DFT results

formula  symmetry  method  density of electronic states at εF [per eV per atom]
Y3RuIn3Si2  P-62m, No. 189  DFT-r2SCAN  0.32
Ta2Ni  Fmmm, No. 69  DFT-r2SCAN  0.82
Ca4Rh8P7  P21/m, No. 11  DFT-r2SCAN  0.44
L12 Mn3Rh  Pm-3m, No. 221  DFT-r2SCAN  0.36
Ca8Ag2Bi  C2/m, No. 12  DFT-r2SCAN  0.60
Nb2SiC  P63/mmc, No. 194  DFT-r2SCAN  0.30
spinel CuCr2Se4  -  DFT-r2SCAN  0.34
Pd6Cu5Ag  Cmmm, No. 65  DFT-r2SCAN  0.44
Ti2Nb3Sn2  C2/m, No. 12  DFT-r2SCAN  0.77
La3Pd2Ag3  Cmcm  DFT-r2SCAN  0.55
Fe3Co5  Cmmm, No. 65  DFT-r2SCAN  0.68
Fe3Ni  Fm-3m, No. 225  DFT-r2SCAN  0.69
PdPt2Cu5  I4/mmm, No. 139  DFT-r2SCAN  0.28
Ca2LaZn3  Cmmm, No. 65  DFT-r2SCAN  0.67
NbPdPt  Pmmm  DFT-r2SCAN  0.58
Sc4MnAl3  Pmmm, No. 47  DFT-r2SCAN  0.58